Computed values

crystal & symmetry & method & cell volume V (Z = 1) [Å³] \\
\hline
PbSi₄C₄Sn & P3m1, trigonal & r2SCAN-L & 145.4 \\